We ran PET-MAD-S 1.6 (machine-learned potential) on LuNbO4 [No. 115] and found that its unit cell volume is 66.20 Å³, its number of formula units Z is 1 and its volume per atom is 11.03 Å³.
We ran HSE03 on Cr7Al2 [No. 164] and found that its unit-cell volume is 105.9 Å³ and its number of formula units Z is 1.
We ran r²SCAN+rVV10 on ScInSb2 [No. 156] and found that its volume of the unit cell is 121.1 Å³, its number of formula units Z is 1 and its volume per atom is 30.28 Å³.
When C6H10O [P212121] is calculated with r²SCAN+rVV10, the volume of the conventional unit cell is 530.4 Å³ and the number of atoms in the cell is 68.
When Ca2Sb3 [No. 52] is calculated with r²SCAN+rVV10, the volume of the conventional unit cell is 583.4 Å³, the number of formula units Z is 4 and the volume per atom is 29.17 Å³.
We ran SevenNet-0 (machine-learned potential) on TiTaCSi [No. 160] and found that its conventional cell volume (hexagonal axes, Z = 3) is 161.0 Å³.
When pyrochlore Pb2Ta2O7 is calculated with r2SCAN, the volume of the conventional unit cell is 1237 Å³ and the number of formula units Z is 8.
When MgZn3SeTe3 [Cm] is calculated with PET-OMAD-S (machine-learned potential), the conventional cell volume is 443.6 Å³ and the number of atoms in the cell is 16.